First-principles data

compound & space group & case & theory & κ$_L$,c(300 K) from DFT (r2SCAN) + phonon BTE [W m⁻¹ K⁻¹] & r2SCAN lattice thermal conductivity to linear CTE ratio κ$_L$/α at 300 K [MW/m] \\
\hline
AlSbO$_4$ & Cmmm & temperature: 300 & r²SCAN & 58.74 & 9.94 \\